SnMgN2 in P21/c, no. 14 | HSE06 hybrid DFT | magnetic moment per formula unit 0.00 μB
Li2ScGe in Fm-3m | DFT (PBE) | magnetic moment per formula unit 0.00 μB
CdHgP4 in F222, no. 22 | r2SCAN+rVV10 | total magnetic moment 0.00 μB/formula unit
Cu2Co in Fm-3m, no. 225 | DFT (PBEsol) (remark: another spin order may be lower) | magnetic moment per formula unit 1.63 μB
SnNi5 in Cmmm, no. 65 | rev-vdW-DF2 | magnetic moment 0.09 μB per formula unit
NiGaSi2O6 in R3 | HSE06 hybrid DFT (remark: another spin order may be lower) | net magnetic moment 1.03 μB/formula unit
RbNaNb2Se4 in P21/m | r2SCAN+rVV10 | total magnetic moment per formula unit 0.00 μB
V2Mg2IBr7 in Cm, no. 8 | rVV10 (remark: not the ground state) | magnetic moment per formula unit 6.0 μB
Heusler Co2FeGe in Fm-3m | MS2 | total magnetic moment per formula unit 5.97 μB
Ir6Zr2B in Fm-3m, no. 225 | r2SCAN meta-GGA | magnetic moment 0.00 μB per formula unit
LaCo4P12 in Im-3 | r2SCAN meta-GGA | net magnetic moment 0.00 μB per formula unit
W2CuO6 in Amm2, no. 38 | r2SCAN meta-GGA | magnetic moment per formula unit 0.00 μB
Mo5Si2 in I-4m2, no. 119 | r2SCAN meta-GGA | net magnetic moment 0.00 μB per formula unit
BaCaV2O6 in P-6m2 | optB88-vdW | net magnetic moment 0.49 μB per formula unit
NaY2RuIrH12 in R3m | r2SCAN meta-GGA | magnetic moment per formula unit 0.00 μB
GaCsH4 in Pnma, no. 62 | DFT (PBEsol) | magnetic moment 0.00 μB per formula unit
Mg3Pt3Ru4Ir2O24 in Immm | r2SCAN meta-GGA | total spin moment per formula unit 0.00 μB
Sn2CuPd6 in P42/mnm, no. 136 | r2SCAN meta-GGA | net moment per formula unit 0.00 μB
SnCoZr in P-62m, no. 189 | r2SCAN meta-GGA | total magnetic moment per formula unit 0.00 μB
Ni6FeAs in P4/mmm, no. 123 | r2SCAN meta-GGA | total magnetic moment 6.70 μB per formula unit
Fe2P-type Pd2Ge | r2SCAN0 | net magnetic moment 0.00 μB/formula unit
ZrY2 in I4/mmm, no. 139 | r2SCAN meta-GGA | magnetic moment 0.00 μB/formula unit
Ta5Ge in R-3m | r2SCAN meta-GGA | total magnetic moment 0.00 μB per formula unit
AuCu2Pd2Ni in P4/mmm, no. 123 | r2SCAN meta-GGA | total spin moment per formula unit 1.35 μB
Pu3NpRb3S8 in R-3m, no. 166 | r2SCAN+rVV10 | total magnetic moment 18.0 μB per formula unit
AlFe3Si2 in P-3m1, no. 164 | r2SCAN meta-GGA | total magnetic moment per formula unit 0.00 μB
GaAlGeSiAs2 in P63mc | r2SCAN+rVV10 | net magnetic moment 0.00 μB per formula unit
BC2N in Pmm2, no. 25 | r2SCAN+rVV10 | magnetic moment 0.00 μB per formula unit
MoZrS3Te in P3m1, no. 156 | DFT-LDA | magnetic moment 0.00 μB/formula unit
Co13Fe2 in I4/mmm, no. 139 | r2SCAN meta-GGA | total magnetic moment 30.72 μB/formula unit
TiSrCsF6 in Imma, no. 74 | r2SCAN+U | magnetic moment per formula unit 1.00 μB
AlSc3B4 in Pmmm, no. 47 | r2SCAN meta-GGA | net magnetic moment 0.00 μB per formula unit